Within r2SCAN+rVV10, tetragonal RbNi2Se2 [I4/mmm] is found to have a volume of the unit cell of 207.4 Å³ and a number of atoms in the cell of 10.
Within BEEF-vdW, tetragonal V2Se [P4/nmm] is found to have a unit cell volume of 98.72 Å³, a number of formula units Z of 2 and a volume per atom of 16.45 Å³.
Within r²SCAN, orthorhombic K2SbO2(PO4) [Pnma] is found to have a volume of the conventional unit cell (40 atoms) of 614.0 Å³.
rhombohedral NaRhF6 [R-3] was studied in HISS, where its conventional cell volume (hexagonal axes) equals 329.5 Å³ and its number of formula units Z equals 3.
In4P3N [R3m] was studied in PET-OMat-S (machine-learned potential), where its cell volume V (hexagonal axes, Z = 3) equals 569.8 Å³.
rhombohedral AuCuF6 [R-3] was studied in SG4, where its unit cell volume (hexagonal axes, Z = 3) equals 344.6 Å³.
Within r²SCAN, Rb2Au3Ga2 [P21/c] is found to have a unit-cell volume (Z = 2) of 408.8 Å³.
Within r2SCAN+D4, cubic Li2CuP [F-43m] is found to have a volume of the conventional unit cell (Z = 4) of 185.8 Å³.
2H-SnS2 [P-3m1] was studied in PBE+D3(BJ), where its volume of the conventional unit cell (3 atoms) equals 67.67 Å³.
Within r²SCAN, hexagonal Hf4P3N2 [P63/mmc] is found to have a cell volume V of 292.0 Å³ and a number of formula units Z of 2.
Within PBEsol, monoclinic Ir2GeSi [P21/m] is found to have a unit cell volume of 118.2 Å³, a number of formula units Z of 2 and a volume per atom of 14.78 Å³.
Within LDA, Ti5NbN6 [P-3m1] is found to have a cell volume V of 111.5 Å³ and a number of atoms in the cell of 12.
orthorhombic SnSiO4 [P2221] was studied in HSE06, where its volume of the unit cell equals 220.9 Å³ and its number of formula units Z equals 2.
Within LDA, hexagonal NbP [P-6m2] is found to have a volume of the conventional unit cell of 31.07 Å³ and a number of atoms in the cell of 2.
Within SOGGA, hexagonal Sr3Mg3In2Ga [P-62m] is found to have a unit cell volume of 257.0 Å³ and a number of formula units Z of 1.
Within SevenNet-0 (machine-learned potential), monoclinic MgY2F8 [C2/m] is found to have a conventional cell volume (22 atoms) of 295.6 Å³.
zinc-blende GaAs [F-43m] was studied in HSE06, where its cell volume equals 183.5 Å³ and its number of formula units Z equals 4.
hexagonal SbTaAs2F2 [P-6m2] was studied in rev-vdW-DF2, where its conventional cell volume (Z = 1) equals 108.8 Å³ and its volume per atom equals 18.13 Å³.
Within MACE-MPA-0 (machine-learned potential), Rh3Sn [Pm-3m] is found to have a volume of the unit cell (Z = 1) of 61.90 Å³.
Within PBEsol, trigonal Ir3Si2 [P-3m1] is found to have a unit cell volume of 70.08 Å³ and a number of formula units Z of 1.
Mg2MnPd6 [P42/mnm] was studied in r²SCAN, where its conventional cell volume equals 272.7 Å³, its number of formula units Z equals 2 and its volume per atom equals 15.15 Å³.
Within vdW-DF2, tetragonal Ba2CaWO6 [I4/m] is found to have a volume of the unit cell of 320.1 Å³ and a number of formula units Z of 2.
Within PET-OMat-S (machine-learned potential), monoclinic MgCdZn2Se2S2 [Cm] is found to have a cell volume V (16 atoms) of 386.0 Å³.
tetragonal CuAgAu2 [P4/mmm] was studied in r²SCAN, where its volume of the conventional unit cell equals 63.80 Å³ and its number of formula units Z equals 1.
Within r2SCAN+rVV10, SbAs3 [R3m] is found to have a conventional cell volume (hexagonal axes) of 286.2 Å³ and a number of atoms in the cell of 12.
monoclinic Sc3CoBC3 [Cm] was studied in LDA, where its cell volume (Z = 2) equals 173.9 Å³.
rhombohedral Pd3Cu2AuIn6 [R-3] was studied in r²SCAN, where its unit cell volume (hexagonal axes) equals 726.5 Å³, its number of formula units Z equals 3 and its volume per atom equals 20.18 Å³.
monoclinic Sn5C2Ge3 [Cm] was studied in HSE06, where its conventional cell volume equals 455.7 Å³, its number of atoms in the cell equals 20 and its volume per atom equals 22.79 Å³.
Within r2SCAN+rVV10, tetragonal CuZn2SnSe4 [I-42m] is found to have a cell volume of 386.4 Å³, a number of formula units Z of 2 and a volume per atom of 24.15 Å³.
Within r²SCAN, Fe13Ga3 [Pm-3m] is found to have a cell volume V of 192.8 Å³ and a number of atoms in the cell of 16.
Within r²SCAN, rhombohedral IrO3 [R-3c] is found to have a cell volume (hexagonal axes, 24 atoms) of 255.2 Å³.
Within r2SCAN0, Tl2CdGeSe4 [I-42m] is found to have a unit-cell volume (16 atoms) of 444.1 Å³.